Q: What does r2SCAN meta-GGA give for TaMn4Ir (space group F-43m)?
A: The quadrupole coupling size (Mn) is 10.1 MHz and the highest NQR line (Mn) is 2.86 MHz.

Q: What does r2SCAN meta-GGA give for the (100) surface of Mg3PdGa3 (space group C2/m) (terminated by a half-occupied layer of Mg over Pd)?
A: The work function is 3.91 eV.